Simulation summary

monoclinic Na(NH3)I in No. 11 by r²SCAN+rVV10 => formation energy per atom -0.73 eV atom⁻¹
monoclinic CuAu7 in No. 12 by r²SCAN => formation energy per atom 0.02 eV atom⁻¹
orthorhombic Ga2CrGeO8 in No. 38 by r²SCAN => formation energy per atom -1.81 eV atom⁻¹
orthorhombic Y2Ga3 in No. 63 by r²SCAN => formation energy per atom -0.77 eV atom⁻¹
monoclinic (N2O)(Br2) in No. 4 by r²SCAN+rVV10 => formation energy per atom 0.07 eV atom⁻¹
BaHoFe2O5 in P4/mmm by PBE => formation energy per atom -2.20 eV atom⁻¹
FeB-type ThSi by r²SCAN => formation energy per atom -0.72 eV atom⁻¹; vs observed: formation enthalpy = -126 kJ/mol (298 K)
tetragonal YBi2O4Br in No. 123 by r²SCAN => formation energy per atom -2.17 eV atom⁻¹
hexagonal Ni3C in No. 182 by LDA (remark: doubtful: it includes the strain energy of another functional's geometry) => formation energy per atom 0.01 eV atom⁻¹; vs observed: Ni3C (R-3c): formation enthalpy = 38.5 kJ/mol (298 K)
Hf2SnN MAX phase in P63/mmc by r²SCAN => formation energy per atom -1.09 eV atom⁻¹
cubic PdSi in No. 216 by LDA => formation energy per atom -0.02 eV atom⁻¹; vs observed: PdSi (Pnma): formation enthalpy = -57.7 kJ/mol (298 K)
BaMnRuP2 in Cmme by r²SCAN => formation energy per atom -0.95 eV atom⁻¹
Bi2NiFeO6 in P4mm by r²SCAN+U => formation energy per atom -1.26 eV atom⁻¹
KMo3Se3 in P63/m by PBE => formation energy per atom -0.72 eV atom⁻¹
hexagonal BCl3 in No. 176 by r²SCAN => formation energy per atom -1.12 eV atom⁻¹
hexagonal ReP2 in No. 194 by vdW-DF-C09 (remark: doubtful: it includes the strain energy of another functional's geometry) => formation energy per atom 0.23 eV atom⁻¹